Simulation summary

We ran r²SCAN+SOC on SiSeS (Cmmm) and found that its hole-band spin splitting is 0.00 meV, its linear-in-k valence-band spin-splitting parameter is 0.00 eV Å, its spin splitting of the conduction band is 0.00 meV and its SOC-induced spin-splitting parameter α (conduction band) is 0.00 eV Å.
When Mo₂BaK₂O₈ (R-3m) is calculated with r²SCAN+SOC, the hole-band spin splitting is 0.00 meV, the linear-in-k valence-band spin-splitting parameter is 0.00 eV Å, the spin splitting of the conduction band is 0.00 meV and the SOC-induced spin-splitting parameter α (conduction band) is 0.00 eV Å.
We ran r²SCAN+SOC on Bi₂B₈O₁₅ (P-1) and found that its hole-band spin splitting is 0.00 meV, its linear-in-k valence-band spin-splitting parameter is 0.00 eV Å, its spin splitting of the conduction band is 0.00 meV and its SOC-induced spin-splitting parameter α (conduction band) is 0.00 eV Å.